When BaMn2Al2 (I4/mmm) is calculated with r²SCAN, the lowest optical phonon at the zone centre (negative if imaginary) is 87.66 cm⁻¹.
When VNb2C2 (vanadium niobium carbide) (R-3m) is calculated with MACE-MPA-0 (machine-learned potential), the lowest optical phonon at the zone centre (negative if imaginary) is 127.1 cm⁻¹.
We ran r²SCAN on In3AlN2PAs (P1) (uniaxially strained by -3% along [001], zero transverse strain) and found that its lowest optical phonon at the zone centre (negative if imaginary) is 80.73 cm⁻¹.
We ran MACE-MPA-0 (machine-learned potential) on ZnMnF6 (zinc manganese fluoride) (R-3) and found that its lowest optical phonon at the zone centre (negative if imaginary) is 103.2 cm⁻¹.
When KClF6 (R-3) (uniaxial strain ε = +1.5% along [11-20]) is calculated with GGA-PBEsol, the lowest optical phonon at the zone centre (negative if imaginary) is 35.99 cm⁻¹, the mean electronic relative permittivity is 2.435 and the long-wavelength refractive index (mean over directions) is 1.560.
When Al3GaPAs3 (Amm2) (+3% biaxial strain parallel to (001)) is calculated with GGA-PBEsol, the lowest optical phonon at the zone centre (negative if imaginary) is 69.59 cm⁻¹, the mean lattice thermal conductivity at 300 K is 32.67 W/(m K) and the mean lattice thermal conductivity at 300 K with a single isotope of each element is 33.10 W/(m K).
We ran PET-OMAD-S (machine-learned potential) on Zn3S2Te (R3m) and found that its lowest optical phonon at the zone centre (negative if imaginary) is 42.73 cm⁻¹, its mean lattice thermal conductivity at 300 K is 10.53 W/(m K), its lattice thermal conductivity across the c axis at 300 K is 11.72 W/(m K), its lattice thermal conductivity along the c axis at 300 K is 8.136 W/(m K) and its mean lattice thermal conductivity at 300 K with a single isotope of each element is 10.95 W/(m K).
When Al3P2As (Imm2) (+0.8% biaxial strain parallel to (001)) is calculated with GGA-PBEsol, the lowest optical phonon at the zone centre (negative if imaginary) is 107.4 cm⁻¹, the mean lattice thermal conductivity at 300 K is 40.27 W/(m K) and the mean lattice thermal conductivity at 300 K with a single isotope of each element is 40.27 W/(m K).
We ran PET-OMat-S (machine-learned potential) on MgPd3Ag2 intermetallic (P-3m1) and found that its lowest optical phonon at the zone centre (negative if imaginary) is 82.52 cm⁻¹.
We ran GGA-PBEsol on TaCo4Al5 intermetallic (P4/mmm) and found that its lowest optical phonon at the zone centre (negative if imaginary) is 83.62 cm⁻¹.
When Zn2Al2Se3Te2 (P-3m1) is calculated with HSE06+D3, the lowest optical phonon at the zone centre (negative if imaginary) is -89.89 cm⁻¹.
We ran GGA-PBEsol on PdNi2Sn4 intermetallic (R-3m) (P = 12 GPa) and found that its lowest optical phonon at the zone centre (negative if imaginary) is 96.23 cm⁻¹.
When Ba2ZnIn intermetallic (Fm-3m) is calculated with GGA-PBEsol, the lowest optical phonon at the zone centre (negative if imaginary) is 59.43 cm⁻¹.
When Y2ZrP3 (yttrium zirconium phosphide) (I4/mmm) (+1% biaxial strain parallel to (001)) is calculated with GGA-PBEsol, the lowest optical phonon at the zone centre (negative if imaginary) is 103.4 cm⁻¹.
When CdCu2GeSeTe3 (Cm) (+1.5% biaxial strain parallel to (001)) is calculated with GGA-PBEsol, the lowest optical phonon at the zone centre (negative if imaginary) is 41.75 cm⁻¹.
We ran LDA on CsKH2 (R3m) and found that its lowest optical phonon at the zone centre (negative if imaginary) is 65.21 cm⁻¹, its mean electronic relative permittivity is 3.380, its long-wavelength refractive index (mean over directions) is 1.838 and its birefringence (extraordinary less ordinary index) is 0.037.
When KZn2BSe3Cl2 (R32) is calculated with r²SCAN, the lowest optical phonon at the zone centre (negative if imaginary) is -38.00 cm⁻¹, the mean electronic relative permittivity is 4.084, the long-wavelength refractive index (mean over directions) is 2.021 and the birefringence (extraordinary less ordinary index) is -0.345.
When La4Cu2O (I4/mmm) is calculated with MACE-MPA-0 (machine-learned potential), the lowest optical phonon at the zone centre (negative if imaginary) is 42.79 cm⁻¹.
We ran r²SCAN on Al4CO4 (Cmc21) (+2.25% uniaxial strain along [001], other dimensions held) and found that its lowest optical phonon at the zone centre (negative if imaginary) is 160.4 cm⁻¹.
When Ga2Ag2S3Te (C2) is calculated with GGA-PBEsol, the lowest optical phonon at the zone centre (negative if imaginary) is 23.00 cm⁻¹.
We ran GGA-PBEsol on Cu2ZnSiSe4 (copper zinc silicon selenide) (I-42m) and found that its lowest optical phonon at the zone centre (negative if imaginary) is 60.22 cm⁻¹.
We ran GGA-PBEsol on YNiCdSi2 (I-4m2) (on the lattice of YNiZnSi2) and found that its lowest optical phonon at the zone centre (negative if imaginary) is 123.2 cm⁻¹.
When Ba2P (barium phosphide) (Pnnm) is calculated with HSE, the lowest optical phonon at the zone centre (negative if imaginary) is 20.70 cm⁻¹.
We ran MACE-MPA-0 (machine-learned potential) on Pd3In (Pm-3m) (+1.5% biaxial strain in the (111) plane, other dimensions held) and found that its lowest optical phonon at the zone centre (negative if imaginary) is 92.17 cm⁻¹.